When a (11-20) slab of CaLaPS (space group R3m, No. 160) (top layer CaLaPS, then CaLaPS) is calculated with r2SCAN+rVV10, the calculated electronic band gap of the surface is 0.74 eV. We ran DFT-r2SCAN on a (100) slab of beta-NaAlO2 (top layer O, then NaAl) and found that its calculated electronic band gap of the surface is 2.95 eV. When a (010) slab of CsNbB2O6 (space group Pmn21, No. 31) (top layer O, then Cs and Nb) is calculated with DFT-r2SCAN, the calculated electronic band gap of the surface is 3.81 eV. When a (001) slab of matlockite-type BaClF (space group P4/nmm, No. 129) (top layer Cl, then Ba) is calculated with DFT-r2SCAN, the calculated electronic band gap of the surface is 5.95 eV. We ran DFT-r2SCAN on a (100) slab of SnO(SO4) (space group C2/c, No. 15) (top layer O, then O and SnOS) and found that its calculated electronic band gap of the surface is 3.11 eV. When a (110) slab of rock-salt NaBr (space group Fm-3m, No. 225) (top layer NaBr, then NaBr) is calculated with r2SCAN+rVV10, the calculated electronic band gap of the surface is 4.43 eV. When the (010) surface of Ca4PNSe (space group Cmcm) (ending in Ca over Ca and PSe) is calculated with DFT-r2SCAN, the calculated electronic band gap of the surface is 1.15 eV. We ran DFT-r2SCAN on the (001) surface of Sr2ZnTeO6 (space group C2/m) (ending in half a plane of Zn over O) and found that its calculated electronic band gap of the surface is 2.24 eV.